DFT results

According to PET-MAD-S 1.6 (machine-learned potential), tetragonal Ba2P (space group I4/mmm) has an enthalpy of formation of -1.00 eV/atom. According to r2SCAN, monoclinic In2Cr2TiS6 (space group C2/m) has an enthalpy of formation of -0.98 eV/atom. At the r2SCAN+SOC level, tetragonal Ba4PbP (space group P4/mmm) (remark: doubtful: it includes the strain energy of another functional's geometry) shows an enthalpy of formation of -0.86 eV/atom. At the r2SCAN level, monoclinic BaMnSbSe4 (space group P21/c) shows an enthalpy of formation of -1.05 eV/atom.